DFT results

Task: estimate the DFT (r2SCAN) result for TaPd4In (C2/m).
Answer: quadrupole coupling size (In) 109 MHz and highest NQR line (In) 18.1 MHz

Q: What does r2SCAN+rVV10 give for PmPo (Fm-3m) (remark: 4f levels left out)?
A: The computed band gap with spin-orbit coupling is 0.00 eV.

Task: estimate the DFT (r2SCAN) result for Rb4Cu3HgF12 (Im-3m).
Answer: formation energy -2.30 eV/atom

Q: What does DFT (r2SCAN) give for Hf4IrAu (P4/mmm)?
A: The bulk modulus is 157 GPa.

Task: estimate the r2SCAN+U result for Cu3ZnNi4O12 (Im-3).
Answer: formation energy -0.77 eV/atom

Task: estimate the hybrid DFT (HSE06) result for interstitial O in amorphous Nb2O5 (remark: this method missed its lab check; a learned potential made the glass).
Answer: standard deviation over sites of the vertical level above valence band (charge +1 to 0) 0.49 eV, standard deviation over sites of the vertical level above valence band (charge 0 to +1) 0.08 eV and standard deviation over sites of the vertical level above valence band (charge -1 to -2) 0.31 eV

Q: What does TASK give for Rh2CoAl3 (Cmmm)?
A: The density of states within about 0.4 eV of the Fermi level is 0.346 states/eV per atom.

Q: What does HSE06+D3 give for Cu2ZnSiTe4 (I-42m)?
A: The formation energy is -0.23 eV/atom.